Calculated properties

## Hf6MnP2 (P-62m)
LDA results
magnetic moment per formula unit: 0.00 μB

## Cs2NaSbBr6 (Fm-3m, No. 225)
r2SCAN results
total magnetic moment: 0.00 μB/formula unit

## PaRhP (P63/mmc)
r2SCAN results
magnetic moment: 0.00 μB/formula unit

## LiMgScNb6O11 (P3m1, No. 156)
r2SCAN results
total magnetization: 0.00 μB per formula unit

## Na2TaNbTe4 (P-6m2)
r2SCAN+rVV10 results
net magnetic moment per f.u.: 0.00 μ_B

## Cr3C2 (Cmcm)
r2SCAN results
magnetic moment: 0.00 μB per formula unit

## MoIrGa (F-43m, No. 216)
vdW-DF-cx results
total magnetic moment per formula unit: 0.00 μB

## Cr2Pd9Te (P4/mmm, No. 123)
r2SCAN results
magnetic moment: 0.00 μB per formula unit

## FeV2SbO8 (Imm2)
r2SCAN+U results
magnetic moment per formula unit: 0.00 μB

## Ca2CuO2Cl2 (I4/mmm, No. 139)
r2SCAN+rVV10 results
total spin moment per formula unit: 0.00 μB

## AcSbS3 (P212121)
r2SCAN+rVV10 results
magnetic moment: 0.00 μB per formula unit

## MoTcBr7 (Amm2)
r2SCAN+rVV10 results
total magnetization: 0.00 μB per formula unit

## KTl2NpBr6 (P21/c)
r2SCAN+rVV10 results
total magnetization: 4.0 μB per formula unit

## Co2Sn2Ge (Pmma)
r2SCAN results
total spin moment: 0.00 μB/formula unit

## CoPd (P-6m2, No. 187)
r2SCAN results
total magnetic moment per formula unit: 2.24 μB

## Sr2MoO4 (I4/mmm, No. 139)
r2SCAN+U results
total spin moment: 0.00 μB/formula unit